First-principles data

Formula, Symmetry, Theory, Remark, Result
ordered CdSnS₀.₅Te₁.₅, No. 47, PBE, -, unit-cell volume 232.5 Å³; number of atoms in the cell 8; volume per atom 29.07 Å³
AgSbTe2, R-3m, SevenNet-l3i5 (machine-learned potential), -, "unit-cell volume (hexagonal axes, Z = 3) 344.7 Å³"
Al₂InPAs₂, No. 44, PBE, -, volume of the unit cell 292.9 Å³; number of formula units Z 2
TaV2C, Cmcm, HSE06, -, volume of the unit cell (Z = 4) 186.4 Å³
Lu₂Si₃O₃N₄, No. 113, r2SCAN, -, cell volume 275.3 Å³; number of atoms in the cell 24
AlTaN₂, No. 156, r2SCAN, -, volume of the conventional unit cell (Z = 1) 47.28 Å³
InNaBa₂, No. 225, HSE06, -, cell volume V (Z = 4) 679.5 Å³; volume per atom 42.47 Å³
Rh₄RuY₅H₃₀, No. 12, r2SCAN, -, volume of the conventional unit cell 662.4 Å³; number of atoms in the cell 80; volume per atom 8.280 Å³
Rb₂I₄O₁₁, No. 1, HSE06, -, volume of the conventional unit cell (Z = 1) 328.3 Å³; volume per atom 19.31 Å³
Cu₂Na₃SbO₆, No. 12, r2SCAN, -, conventional cell volume (Z = 2) 270.2 Å³
Cd2Re2O7, Fd-3m, HSE06+D3, -, volume of the conventional unit cell 1045 Å³; number of atoms in the cell 88; volume per atom 11.88 Å³
In₂HgTe₄, No. 39, PBEsol, -, volume of the unit cell 964.4 Å³; number of formula units Z 4
MnGeF₆, No. 148, r2SCAN+U, -, "cell volume V (hexagonal axes, Z = 3) 305.5 Å³"
Sb2S3, R-3c, r2SCAN-L, -, conventional cell volume (hexagonal axes) 846.8 Å³; number of formula units Z 6
Ru₂Mo₃V₄, No. 164, r2SCAN, -, unit cell volume 126.5 Å³; number of formula units Z 1; volume per atom 14.05 Å³
ordered InAs₀.₅Sb₀.₅, No. 156, SevenNet-l3i5 (machine-learned potential), -, cell volume (4 atoms) 132.0 Å³
YScAlN3, Imm2, r2SCAN, -, conventional cell volume (12 atoms) 139.2 Å³
B1-MoN, Fm-3m, vdW-DF-cx, -, conventional cell volume 80.53 Å³; number of atoms in the cell 8
Au₂KP, No. 122, HSE06, doubtful, cell volume (Z = 4) 507.9 Å³
In₂Lu₆O, No. 225, PET-OMAD-S (machine-learned potential), -, conventional cell volume 805.7 Å³; number of atoms in the cell 36; volume per atom 22.38 Å³
hcp Ti, -, PBE, -, volume of the conventional unit cell (2 atoms) 34.59 Å³; volume per atom 17.29 Å³
Ge₃C, No. 115, PET-OMat-S (machine-learned potential), -, unit-cell volume 69.70 Å³; number of formula units Z 1; volume per atom 17.42 Å³
NbAs, No. 109, TPSS, -, volume of the conventional unit cell 141.5 Å³; number of formula units Z 4; volume per atom 17.68 Å³
CuCr₃N, No. 221, r2SCAN, -, unit cell volume 53.06 Å³; number of formula units Z 1